* 16H polytype of CdI2 (P63mc): HSE06+D3 unit-cell volume (Z = 8) 893.4 Å³